Simulation summary

We ran r2SCAN+SOC on orthorhombic zirconium molybdenum tungsten nitride (ZrMoW2N2) (Amm2) and found that its density of states within about 0.2 eV of the Fermi level is 0.560 states/eV per atom.
When Ta4Mo (R-3m) is calculated with DFT-LDA, the density of states within about 0.2 eV of the Fermi level is 1.101 states/eV per atom.
When Fe4STe3 (P4mm) (+4.5% biaxial strain in the (001) plane) is calculated with rev-vdW-DF2, the density of states within about 0.2 eV of the Fermi level is 0.847 states/eV per atom, the spin polarisation near the Fermi level is 16.09 %, the largest spin moment on one atom is 1.935 μB, the magnetocrystalline anisotropy (positive for an easy axis) is -0.024 meV/atom, the magnetocrystalline anisotropy per volume (positive for an easy axis) is -0.179 MJ/m³ and the orbital moment of the most magnetic element is 0.048 μB.
When monoclinic lead germanide (Pb2Ge3) (C2/m) is calculated with DFT (PBEsol), the density of states within about 0.2 eV of the Fermi level is 0.170 states/eV per atom, the shear modulus (Hill average) is 20.38 GPa, the Young's modulus (Hill average) is 53.13 GPa, the Poisson's ratio (Hill average) is 0.303, the longitudinal speed of sound in a polycrystal is 3.186 km/s and the transverse speed of sound in a polycrystal is 1.693 km/s.
When tetragonal cerium gold silicide (CeAu2Si2) (I4/mmm) (at the lattice parameters of CeCu2Si2) is calculated with DFT-LDA, the density of states within about 0.2 eV of the Fermi level is 1.189 states/eV per atom.
We ran MS-PBEl on orthorhombic Ge2C3 (Imma) and found that its density of states within about 0.2 eV of the Fermi level is 0.267 states/eV per atom.
We ran DFT (PBEsol) on cubic intermetallic MgTaRu2 (Fm-3m) and found that its density of states within about 0.2 eV of the Fermi level is 0.745 states/eV per atom, its mean Fermi velocity is 4.116 10⁵ m/s, its shear modulus (Hill average) is 98.09 GPa, its Young's modulus (Hill average) is 255.8 GPa, its elastic constant C11 is 346.4 GPa and its elastic constant C12 is 152.7 GPa.
We ran hybrid DFT (HSE06) on YCd2Al2 (I4/mmm) and found that its density of states within about 0.2 eV of the Fermi level is 0.198 states/eV per atom.
When hexagonal tungsten nickel phosphide (WNiP) (P-62m) is calculated with hybrid DFT (HSE06) (remark: doubtful: the average over energy may be far from the value at the Fermi level itself, and can even change the other way), the density of states within about 0.2 eV of the Fermi level is 0.563 states/eV per atom.
When the (100) surface plane of monoclinic intermetallic ScAu8Ag2 (C2/m) (21.4 Å thick film) is calculated with r2SCAN+D3(BJ), the density of states within about 0.2 eV of the Fermi level is 0.267 states/eV per atom.
When tetragonal potassium barium platinum oxide (K2BaPtO4) (I-4m2) is calculated with optB88-vdW (remark: doubtful: a missing or small moment may come from starting with too little spin, or none), the density of states within about 0.2 eV of the Fermi level is 1.434 states/eV per atom.
When 4H hexagonal silver (+2% [11-20] uniaxial strain, lateral dimensions fixed) is calculated with OFR2, the density of states within about 0.2 eV of the Fermi level is 0.274 states/eV per atom, the mean Fermi velocity is 13.73 10⁵ m/s, the energy relative to the unstrained cell is 2.575 meV/atom and the uniaxial stress, positive in tension is 2.633 GPa.
When rhombohedral intermetallic Mo3Ru3Ga2 (R3m) (ε_biax = +3% in the (0001) plane, all other strains zero) is calculated with optB86b-vdW, the density of states within about 0.2 eV of the Fermi level is 0.490 states/eV per atom.
When IrSiGe (Pmn21) is calculated with HSE12, the density of states within about 0.2 eV of the Fermi level is 0.234 states/eV per atom, the shear modulus (Hill average) is 94.93 GPa, the Young's modulus (Hill average) is 241.0 GPa, the Poisson's ratio (Hill average) is 0.269, the longitudinal speed of sound in a polycrystal is 5.456 km/s and the transverse speed of sound in a polycrystal is 3.065 km/s.
We ran AM05 on orthorhombic intermetallic Sc6ZrTa (Pmm2) and found that its density of states within about 0.2 eV of the Fermi level is 1.483 states/eV per atom.
We ran DFT (PBEsol) on tetragonal intermetallic ZnPbBi2 (I-42d) (at the lattice parameters of ZnSnBi2) and found that its density of states within about 0.2 eV of the Fermi level is 0.198 states/eV per atom.
When trigonal V2TiSiC4 (P3m1) (+2.25% [0001] uniaxial strain, lateral dimensions fixed) is calculated with MS-PBEl, the density of states within about 0.2 eV of the Fermi level is 0.472 states/eV per atom, the energy relative to the unstrained cell is 5.678 meV/atom and the uniaxial stress, positive in tension is 6.889 GPa.
When rhombohedral ordered Si0.5Ge0.5 (R3) (under 5 GPa) is calculated with DFT (PBEsol), the density of states within about 0.2 eV of the Fermi level is 0.188 states/eV per atom.
We ran DFT-LDA on Li2CuIn (F-43m) and found that its density of states within about 0.2 eV of the Fermi level is 0.325 states/eV per atom and its mean Fermi velocity is 9.890 10⁵ m/s.
When YCoAlGa (Cmc21) is calculated with hybrid DFT (HSE06), the density of states within about 0.2 eV of the Fermi level is 0.549 states/eV per atom.
When tetragonal barium gold magnesium silicide (BaAuMg2Si) (I4mm) (at the lattice parameters of BaAuIn2Si) is calculated with HSEsol, the density of states within about 0.2 eV of the Fermi level is 0.349 states/eV per atom.
We ran PBEsol+SOC on cubic chromium iridium germanide (CrIr2Ge) (Fm-3m) and found that its density of states within about 0.2 eV of the Fermi level is 0.802 states/eV per atom, its largest spin moment on one atom is 2.819 μB and its largest orbital moment on one atom, in size is 0.100 μB.
We ran WC on hexagonal ruthenium monoboride (P-6m2) ((10-10) biaxial strain, ε = -2%) and found that its density of states within about 0.2 eV of the Fermi level is 0.301 states/eV per atom and its mean Fermi velocity is 6.344 10⁵ m/s.
When tetragonal intermetallic Zr3Ni (P4/mmm) is calculated with rev-vdW-DF2, the density of states within about 0.2 eV of the Fermi level is 0.788 states/eV per atom and the mean Fermi velocity is 3.439 10⁵ m/s.
We ran MS-PBEl on trigonal Sn3Se4Te2 (P3m1) and found that its density of states within about 0.2 eV of the Fermi level is 0.195 states/eV per atom.
We ran DFT (r2SCAN) on rhombohedral titanium tantalum copper carbide (TiTaCuC) (R3m) (at the lattice parameters of TiTaAuC) and found that its density of states within about 0.2 eV of the Fermi level is 0.462 states/eV per atom, its mean Fermi velocity is 2.628 10⁵ m/s, its Drude plasma energy (mean over directions) is 2.463 eV, its Drude plasma energy (in the basal plane) is 2.747 eV, its Drude plasma energy (along c) is 1.764 eV and its resistivity times mean free path, ρλ (mean over directions) is 26.23 10⁻¹⁶ Ω m².
We ran DFT (PBEsol) on tetragonal yttrium ruthenium silicide (Y2RuSi) (P4/mmm) and found that its density of states within about 0.2 eV of the Fermi level is 0.444 states/eV per atom, its mean Fermi velocity is 5.460 10⁵ m/s, its shear modulus (Hill average) is 40.93 GPa, its Young's modulus (Hill average) is 108.1 GPa, its elastic constant C11 is 157.1 GPa and its elastic constant C12 is 84.72 GPa.
When hexagonal Mo4AuGeC2 (P-6m2) (uniaxial [11-20] strain of -2.4%) is calculated with MS0, the density of states within about 0.2 eV of the Fermi level is 0.551 states/eV per atom.
When the (100) surface plane of tetragonal LaYBC2 (I4mm) (11.2 Å thick film) is calculated with r2SCAN+SOC, the density of states within about 0.2 eV of the Fermi level is 0.441 states/eV per atom.
When AlB2-type titanium diboride ((10-10) biaxial strain, ε = -1.2%) is calculated with r2SCAN-L, the density of states within about 0.2 eV of the Fermi level is 0.134 states/eV per atom, the energy relative to the unstrained cell is 5.322 meV/atom and the mean in-plane stress, positive in tension is -8.014 GPa.
We ran r2SCAN+SOC on hexagonal intermetallic CuAg4In3 (P-6m2) (remark: doubtful) and found that its density of states within about 0.2 eV of the Fermi level is 0.372 states/eV per atom.
We ran BEEF-vdW on MoCrPt6 (P4/mmm) (+2% biaxial strain in the (100) plane) and found that its density of states within about 0.2 eV of the Fermi level is 0.872 states/eV per atom, its spin polarisation near the Fermi level is 45.23 % and its largest spin moment on one atom is 3.261 μB.